DFT results

| Compound | Space group | System | Functional | Remark | Result | experiment |
|---|---|---|---|---|---|---|
| CeNi5 | P6/mmm, No. 191 | - | r2SCAN | - | (ρλ)_max (worst transport axis) 15.8 ×10⁻¹⁶ Ω m²; transport spin polarization Pt 17 % | - |
| HfTi3Ga2 | Pmc21 | (110) surface, 9.5 Å film | PBEsol | - | surface energy σ 2.09 J/m2 | - |
| ZrNb2C2 | Immm, No. 71 | (011) surface | r2SCAN | - | E_vac − EF 3.51 eV | - |
| AgInSn | P1, No. 1 | - | r2SCAN | - | number of 4d electrons per silver atom in filled states 9.7; normalized first moment of the occupied Ag 4d projected density of states about EF -5.47 eV; number of 5s electrons per indium atom in filled states 1.4; normalized first moment of the occupied In 5s projected density of states about EF -5.02 eV; number of 5p electrons per indium atom in filled states 1.9; normalized first moment of the occupied In 5p projected density of states about EF -3.58 eV | - |
| MgZrZn | P4/nmm | +3.6% biaxial strain in the (001) plane | r2SCAN | - | lowest zone-center optical phonon frequency (negative if imaginary) 81.91 1/cm | - |
| YCuSeS | P3m1, No. 156 | - | r2SCAN | - | electric field gradient Vzz at Y 2.50 ×10²¹ V/m²; quadrupole asymmetry parameter for yttrium 0.00; electric field gradient Vzz at Cu -1.70 ×10²¹ V/m²; quadrupole asymmetry parameter for copper 0.00; magnitude of e²qQ/h at the Cu site 9.05 MHz; position of the highest-frequency peak in the copper NQR spectrum 4.53 MHz | - |
| Mg3Pd4Ag | R-3m | - | r2SCAN | - | average imaginary part of the interband relative permittivity (800–2500 nm) 25 | - |
| calcio-olivine (Ca2SiO4) | - | Li_{Ca}, site 4a at 0 0 0 | r2SCAN with HSE06 band edges | further charges may be stable | no-phonon line energy for electron trapping by the defect in charge state 0 4.18 eV; Franck–Condon relaxation energy on electron trapping by the 0 charge state 1.23 eV; average phonon energy for electron capture in charge state 0 70 meV; lower bound on the HR factor for electron capture at charge 0 17.6; classical barrier for nonradiative electron capture in the 0 charge state 1.75 eV; peak photon energy emitted if electron capture by the 0 charge state is radiative 2.94 eV | - |
| Fe2Ni2Pd3 | C2/m | - | r2SCAN + spin-orbit coupling | - | orbital magnetic moment of nickel with spins along the b axis 0.056 Bohr magnetons | - |
| Zn2In2Sn | P2/m | - | r2SCAN | - | mean Zn Bader volume 17.4 Å3; mean In Bader volume 24.6 Å3; mean Sn Bader volume 28.4 Å3 | - |
| RuMn | P4/mmm, No. 123 | - | LDA | - | V/N 11.8 A^3/atom | - |
| Y6IrS5 | C2/m | - | r2SCAN | - | number of 4d electrons per yttrium atom in filled states 2.1; number of 5d electrons per iridium atom in filled states 8.1; normalized first moment of the occupied Ir 5d projected density of states about EF -2.69 eV; number of 3p electrons per sulfur atom in filled states 4.7; normalized first moment of the occupied S 3p projected density of states about EF -5.01 eV | - |
| polar orthorhombic HfO2 | Pca21, No. 29 | +2.4% shear strain between [100] and [010] | PBEsol | - | lowest zone-center optical phonon frequency (negative if imaginary) 118.5 1/cm; average high-frequency dielectric constant 5.133; isotropically averaged refractive index n(λ → ∞) 2.266 | unstrained HfO2 (phase not stated): electronic permittivity 4 (refractive index squared), refractive index 1.95 (infrared) |
| ScAuGe | P63mc, No. 186 | - | HSE06 + spin-orbit coupling | - | intrinsic σ/τ at room temperature 28 ×10¹⁸ per Ω m s; intrinsic σ/τ at 600 K 32 ×10¹⁸ per Ω m s; intrinsic σ/τ at 900 K 38 ×10¹⁸ per Ω m s | - |
| Cs2SrV3F12 | C2/m, No. 12 | - | HSE06 | - | computed bandgap energy 1.03 eV | - |
| CdIn2Se4 | P-42m | - | r2SCAN | signs depend on the cell's orientation | second-order NLO tensor element d14 38.3 pm/V | - |